First-principles data

* NbSeS (P-3m1): r²SCAN+rVV10 volume of the unit cell (6 atoms) 125.9 Å³, volume per atom 20.98 Å³
* Ba4LaO12Pt3 (C2/m, No. 12): r2SCAN volume of the unit cell 629.2 Å³, number of atoms in the cell 40, volume per atom 15.73 Å³
* RbAgBr2 (P4/mmm): PET-OMAD-S (machine-learned potential) volume of the unit cell 123.3 Å³, number of formula units Z 1
* A15 V3Sn (Pm-3n): r2SCAN volume of the unit cell 120.5 Å³, number of atoms in the cell 8
* CoO2Rb (I-42d, No. 122): r²SCAN+U volume of the unit cell 256.8 Å³, number of formula units Z 4
* La2ScNiPt2C4 (Pm): r2SCAN volume of the unit cell 318.2 Å³, number of atoms in the cell 20
* Al2LaO6Y (I-42m, No. 121): PET-OMat-S (machine-learned potential) volume of the unit cell 214.8 Å³, number of formula units Z 2
* C3Cr2Nb2Si (P3m1, No. 156): LDA volume of the unit cell 170.2 Å³, number of formula units Z 2